Simulation summary

PBEsol on HSE06 bands + spin-orbit coupling predicts that holes in CdI2-type hafnium disulfide (remark: The mobility isn't shown to be converged with the carriers' mesh of wavevectors; The power factor isn't converged with the carriers' mesh of wavevectors) has a conductivity effective mass along a at 300 K of 2.9 m_0 and an inertial (conductivity) effective mass parallel to c at 300 K of 0.34 m_0. PBEsol on HSE06 bands predicts that electrons in 1T-zirconium diselenide (#164) (remark: The power factor isn't converged with the carriers' mesh of wavevectors) has a conductivity effective mass along a at 300 K of 0.41 m_0 and an inertial (conductivity) effective mass parallel to c at 300 K of 1.5 m_0.